Calculated properties

When Nd3LaRb4Se8 [R-3m] is calculated with r2SCAN+rVV10, the hole mass (in the ab plane) is 0.61 m_e and the hole mass (along c) is 3.2 m_e.
When Ga6Ba2O11 [Pnnm] is calculated with r2SCAN meta-GGA, the hole mass (along a) is 5.2 m_e and the hole mass (along c) is 21 m_e.
We ran r2SCAN meta-GGA on MoO3 [P6_3] and found that its hole mass (in the ab plane) is 8.0 m_e and its hole mass (along c) is 2.2 m_e.
We ran r2SCAN+rVV10 on C12H13NO3 [P2_1] and found that its hole mass (along b) is 0.99 m_e.
When BiN9 [P-1] is calculated with r2SCAN+rVV10, the hole mass (at 19° from [11−1]) is 0.74 m_e, the hole mass (at 12° from [111]) is 1.3 m_e and the hole mass (at 18° from [1−10]) is 3.3 m_e.
We ran r2SCAN+rVV10 on PtIr2(NH3)10Cl10 [C2/m] and found that its hole mass (at 3° from a) is 6.7 m_e, its hole mass (along b) is 12 m_e and its hole mass (at 3° from the normal to the ab plane) is 24 m_e.
We ran r2SCAN meta-GGA on YBaBO4 [P2_1/m] and found that its hole mass (along b) is 1.0 m_e, its hole mass (at 11° from a) is 7.7 m_e and its hole mass (at 11° from the normal to the ab plane) is 19 m_e.
We ran r2SCAN+rVV10 on PuTb2Rb2S6 [C2/m] and found that its hole mass (along b) is 1.4 m_e, its hole mass (along a) is 1.7 m_e and its hole mass (normal to the ab plane) is 14 m_e.
We ran r2SCAN meta-GGA on LiAcC2N4 [P2_1/m] and found that its hole mass (at 6° from the normal to the bc plane) is 1.3 m_e, its hole mass (along b) is 3.3 m_e and its hole mass (at 6° from c) is 3.8 m_e.
We ran r2SCAN+rVV10 on C32H36Al2Cl2CrN2S2 [P-1] and found that its hole mass (at 16° from [10−1]) is 7.6 m_e, its hole mass (at 8° from [101]) is 10 m_e and its hole mass (at 17° from the normal to the ac plane) is 39 m_e.
When Cu2UO2(PO4)2 [C2/m] is calculated with r2SCAN meta-GGA, the hole mass (at 8° from c) is 5.2 m_e, the hole mass (along b) is 6.9 m_e and the hole mass (at 8° from the normal to the bc plane) is 15 m_e.
We ran r2SCAN+U+rVV10 on CrO5P [P-1] and found that its hole mass (at 7° from a) is 2.7 m_e, its hole mass (at 7° from b) is 3.9 m_e and its hole mass (normal to the ab plane) is 36 m_e.